Computed values

We ran r2SCAN+rVV10 on Ca2MgN [R-3m, no. 166] and found that its smallest principal plasma frequency ħω_p is 0.87 eV, its fraction of incident solar radiation absorbed by a flat surface is 38 %, its −ε_1/ε_2 at 1550 nm is 5.80, its 1550 nm reflectivity is 74 %, its visible light transmission (VLT) at 10 nm film thickness is 46 % and its ΔR between polarizations at 1550 nm is 66 points. When LiScIn2F6 [Fm-3m, no. 225] is calculated with the Bethe-Salpeter equation (on r2SCAN's bands), the BSE binding energy of the lowest singlet exciton is 0.435 eV, the energy of the first bright exciton relative to the lowest singlet exciton is 156 meV, the splitting between the lowest singlet and the first non-dark singlet is 156 meV, the total oscillator strength f_tot of the first bright exciton is 9.48 per nm³ and the lowest bright exciton oscillator strength for optimally polarised light is 9.5 per nm³.